monoclinic La3Zr2TaN6 in #12 by r2SCAN meta-GGA -> C46 12.4 GPa
NaLi3(NH2)4 in I-4 by r2SCAN meta-GGA -> C11 43.0 GPa, C12 13.6 GPa, C13 12.6 GPa, C33 40.5 GPa, C44 4.6 GPa, C66 20.9 GPa
BaCo4InO7 in P1 by r2SCAN+U -> C11 189 GPa, C12 113 GPa, C13 96.0 GPa, C22 190 GPa, C23 96.2 GPa, C33 195 GPa
monoclinic Rb2GeOSe2 in #12 by r2SCAN+rVV10 (remark: elastically unstable) -> C11 21.6 GPa, C12 1.6 GPa, C13 14.5 GPa, C22 46.9 GPa, C23 -2.5 GPa, C33 35.1 GPa
monoclinic BiIn2CrS6 in #11 by r2SCAN+rVV10 -> C46 -0.7 GPa
orthorhombic YScIr in #62 by r2SCAN meta-GGA -> C44 7.3 GPa, C55 17.8 GPa, C66 31.8 GPa
cubic CsSrCl3 in Pm-3m by r2SCAN+rVV10 -> C11 61.0 GPa, C12 6.8 GPa, C44 6.7 GPa
orthorhombic SrPt2Ga5 in #71 by r2SCAN meta-GGA -> C44 39.0 GPa, C55 38.2 GPa, C66 49.1 GPa
orthorhombic Y4C2F in #74 by r2SCAN meta-GGA -> C44 71.8 GPa, C55 62.5 GPa, C66 36.9 GPa
orthorhombic Cs2Al2Si3O10 in #43 by r2SCAN meta-GGA -> C11 46.0 GPa, C12 23.6 GPa, C13 10.9 GPa, C22 51.2 GPa, C23 12.0 GPa, C33 95.8 GPa
rhombohedral ordered LaTe0.5S0.5 in #166 by r2SCAN+rVV10 -> C11 116 GPa, C12 40.9 GPa, C13 54.8 GPa, C33 106 GPa, C44 56.9 GPa, C14 26.9 GPa
rhombohedral Pr2Ni7 in #166 by r2SCAN meta-GGA -> C11 206 GPa, C12 114 GPa, C13 91.3 GPa, C33 223 GPa, C44 55.2 GPa, C14 6.2 GPa
Mg5Au2 in Ibam by r2SCAN meta-GGA -> C11 104 GPa, C12 58.1 GPa, C13 49.7 GPa, C22 98.0 GPa, C23 37.3 GPa, C33 104 GPa
orthorhombic ScIrSn2 in #63 by r2SCAN meta-GGA -> C11 172 GPa, C12 74.9 GPa, C13 119 GPa, C22 201 GPa, C23 91.8 GPa, C33 145 GPa
orthorhombic FeRh2Pt5 in #69 by r2SCAN meta-GGA -> C11 401 GPa, C12 191 GPa, C13 139 GPa, C22 337 GPa, C23 199 GPa, C33 412 GPa
orthorhombic Zr4CuO2 in #63 by r2SCAN meta-GGA -> C44 80.9 GPa, C55 94.5 GPa, C66 106 GPa
monoclinic Ba3Ga2Se6 in #15 by r2SCAN+rVV10 -> C11 78.8 GPa, C12 15.9 GPa, C13 15.6 GPa, C22 64.1 GPa, C23 24.8 GPa, C33 47.4 GPa
cubic ScMg16Al12 in #217 by r2SCAN meta-GGA -> C11 104 GPa, C12 32.8 GPa, C44 18.3 GPa
Zr2Ir3Si5 in Ibam by r2SCAN meta-GGA -> C44 96.1 GPa, C55 48.1 GPa, C66 91.8 GPa
triclinic Ni6O7 in #2 by r2SCAN+U -> C11 307 GPa, C12 126 GPa, C13 111 GPa, C22 327 GPa, C23 105 GPa, C33 280 GPa
monoclinic NaSmP4O12 in #14 by r2SCAN meta-GGA -> C46 -2.4 GPa
Cs2In3 in I4/mmm by r2SCAN meta-GGA -> C11 48.2 GPa, C12 0.0 GPa, C13 8.9 GPa, C33 26.9 GPa, C44 9.9 GPa, C66 8.9 GPa
triclinic C9H7N5 in #2 by r2SCAN+rVV10 -> C45 2.5 GPa, C46 1.1 GPa, C56 -1.7 GPa
triclinic AgPt(PO4)2 in #2 by r2SCAN meta-GGA -> C11 112 GPa, C12 21.6 GPa, C13 22.5 GPa, C22 101 GPa, C23 21.3 GPa, C33 46.8 GPa
orthorhombic Y6AgZn5 in #65 by r2SCAN meta-GGA -> C11 120 GPa, C12 29.3 GPa, C13 50.7 GPa, C22 121 GPa, C23 49.4 GPa, C33 98.5 GPa
HfTiNbAu in P4mm by r2SCAN meta-GGA -> C11 178 GPa, C12 145 GPa, C13 121 GPa, C33 187 GPa, C44 64.7 GPa, C66 56.8 GPa
tetragonal HfAuGa2 in #123 by r2SCAN meta-GGA -> C11 187 GPa, C12 125 GPa, C13 92.7 GPa, C33 195 GPa, C44 58.4 GPa, C66 66.2 GPa
Y3Rh9Sn3As2 in P-62m by r2SCAN meta-GGA -> C11 249 GPa, C12 104 GPa, C13 126 GPa, C33 254 GPa, C44 68.9 GPa
rhombohedral Ag3Bi3ZrSe8 in #166 by r2SCAN+rVV10 -> C11 102 GPa, C12 40.4 GPa, C13 42.0 GPa, C33 66.9 GPa, C44 17.6 GPa, C14 -6.6 GPa
rhombohedral MgMn4S8 in #166 by r2SCAN meta-GGA -> C11 113 GPa, C12 33.3 GPa, C13 22.5 GPa, C33 64.8 GPa, C44 23.7 GPa, C14 -3.2 GPa
C14H16N2O8Zn in P-1 by r2SCAN+rVV10 -> C24 -3.0 GPa, C25 1.3 GPa, C26 -6.2 GPa, C34 -26.2 GPa, C35 13.8 GPa, C36 -2.9 GPa
AgBiO2 in P21/m by r2SCAN+rVV10 -> C44 24.1 GPa, C55 19.1 GPa, C66 13.5 GPa, C15 16.8 GPa, C25 -5.3 GPa, C35 -14.5 GPa